DFT results

Sc3InS6 (space group I41/amd)
functional: r²SCAN+rVV10
ΔHf: -1.84 eV atom⁻¹